We ran r²SCAN on orthorhombic Pd₂NiGa in Fmmm and found that its N(EF) is 0.54 per eV per atom.
When orthorhombic Y₂PtSe in Cmcm is calculated with r²SCAN, the Y 4d PDOS at EF (states/eV/Y atom) is 0.87, the Pt 5d PDOS at EF (states/eV/Pt atom) is 0.15 and the Se 4p PDOS at EF (states/eV/Se atom) is 0.077.
We ran r2SCAN+rVV10 on rhombohedral FrK₂Ag₃P₂ in R3̄m and found that its in-plane (ab) hole effective mass is 0.47 m0 and its hole effective mass along [001] is 1.1 m0.
When RbNaAsH in P3m1 is calculated with r2SCAN+rVV10 shifted to the HSE06 gap, the refractive index at 589 nm (E ⊥ c) is 2.58 and the refractive index along the c axis at 589 nm is 2.27.
We ran r2SCAN+rVV10 on tetragonal Ba₂Ag₄Sb₃As in P4̄m2 and found that its incompressibility is 61 GPa.
When recoil-free γ-ray resonance absorption by ruthenium-99 in trigonal Zr₃RuCu₂ in P3̄m1 is calculated with r²SCAN, the isomer shift at Ru nuclei with respect to a metallic Ru absorber is 0.26 mm/s, the signed quadrupole coupling constant (QCC) of Ru is -0.12 mm/s, the ruthenium electric field gradient (Vzz) is -1.51 ×10²¹ V/m² and the (Vxx − Vyy)/Vzz at the Ru site is 0.00.
We ran HSE on orthorhombic AlTiTaO₆ in Pnc2 and found that its calculated electronic band gap is 3.99 eV.
We ran r²SCAN on monoclinic La₃Pt₈Ge₃ in C2/m and found that its elastic constant C44 is 42.4 GPa, its elastic constant C55 is 36.3 GPa, its elastic constant C66 is 45.8 GPa, its elastic constant C15 is -22.8 GPa, its elastic constant C25 is 0.4 GPa and its elastic constant C35 is -8.8 GPa.
We ran MACE-MPA-0 (machine-learned potential) on hexagonal ZrS in P6̄2m and found that its formation energy per atom is -1.24 eV per atom.
We ran HSE on Bi replacing Ge in amorphous GeO₂ (site-averaged) (remark: this method failed its lab check; a learned potential made the glass) and found that its Anderson effective correlation energy U for the 0 charge state is 0.73 eV.
We ran HSE on monoclinic Cs₂MgPbSeS₃ in Cm and found that its maximum zone-centre phonon frequency ω_max of the modelled cell is 325.8 1/cm and its energy of mixing ΔE_mix (reference states: Cs₂MgPbSe₄ and Cs₂MgPbS₄, both in space group I4̄2m) is 2.035 meV/atom.
When monoclinic Ba₂HOAt in C2/m is calculated with r2SCAN+rVV10, the √⟨u²⟩ per Cartesian component for Ba at 298 K is 0.115 Å, the √⟨u²⟩ per Cartesian component for O at 298 K is 0.121 Å, the √⟨u²⟩ per Cartesian component for H at 298 K is 0.178 Å and the √⟨u²⟩ per Cartesian component for At at 298 K is 0.143 Å.
When cubic Sc₄C₃ in I4̄3d is calculated with r²SCAN, the E(VB) − E(VB−1) is 0.00 eV.
When orthorhombic SrGeSe₂ in Pmc2₁ is calculated with r2SCAN+rVV10, the mean phonon frequency ⟨ω⟩ for Sr atoms is 115 1/cm, the mean phonon frequency ⟨ω⟩ for Ge atoms is 137 1/cm and the mean phonon frequency ⟨ω⟩ for Se atoms is 129 1/cm.
We ran r2SCAN+U on Mn2O3 in Pbca and found that its magnetic moment per atom is 1.60 μB per atom.
We ran r²SCAN on trigonal MnNi₃Al₂ in P3̄m1 and found that its Mn 3d PDOS at EF (states/eV/Mn atom) is 0.40, its Ni 3d PDOS at EF (states/eV/Ni atom) is 0.60 and its Al 3p PDOS at EF (states/eV/Al atom) is 0.29.
We ran DFT-LDA on rhombohedral Cd₂STe in R3̄m (P = 2 GPa) and found that its lowest zone-center optical phonon frequency (negative if imaginary) is 72.02 1/cm.
When tetragonal IrPt₄Cu₃ in I4/mmm is calculated with r²SCAN, the interband ε2 at 3 eV is 13 and the interband ε2 at 5 eV is 4.8.
We ran DD-RSH-CAM on an O-on-Bi antisite in monoclinic Y₃BiO₃ in C2/m and found that its ε(+/0) − Ev is 0.29 eV, its Ec − ε(+/0) is 0.49 eV, its ε(0/−) − Ev is 0.56 eV and its Ec − ε(0/−) is 0.22 eV.
We ran r²SCAN on tetragonal TaFe₂Pt in I4̄m2 and found that its ρ_calc is 14.4 g cm⁻³.
We ran GGA-PBEsol on LiAcFeH6 in P3m1 (remark: doubtful) and found that its εs is 20.7.
When monoclinic Tl₂NpO₂F₄ in C2/m is calculated with r2SCAN+U, the magnetic moment per atom is 0.11 μB per atom.
When amorphous In71Zn29 oxide is calculated with r2SCAN+rVV10 (remark: a learned potential made the glass; this method failed its lab check; its conductivities tend to be low), the thermal conductivity at 100 K from Allen-Feldman theory is 0.471 W m⁻¹ K⁻¹, the thermal conductivity at 150 K from Allen-Feldman theory is 0.612 W m⁻¹ K⁻¹, the thermal conductivity at 200 K from Allen-Feldman theory is 0.707 W m⁻¹ K⁻¹, the thermal conductivity at 250 K from Allen-Feldman theory is 0.772 W m⁻¹ K⁻¹, the thermal conductivity at 400 K from Allen-Feldman theory is 0.867 W m⁻¹ K⁻¹ and the thermal conductivity at 500 K from Allen-Feldman theory is 0.895 W m⁻¹ K⁻¹.
When tetragonal YTi₂Pd₉ in P4/mmm is calculated with r²SCAN, the reflectivity for light of wavelength 450 nm is 56 %, the reflectivity for light of wavelength 550 nm is 61 %, the reflectivity for light of wavelength 633 nm is 66 % and the reflectivity for light of wavelength 650 nm is 66 %.